First-principles data

Calculations on HgZnSSe in Cm with PBEsol yield a cell volume of 378.8 Å³ and a number of atoms in the cell of 16.
Calculations on CoNi in R-3m with PBEsol yield a cell volume V (hexagonal axes) of 62.15 Å³ and a number of atoms in the cell of 6.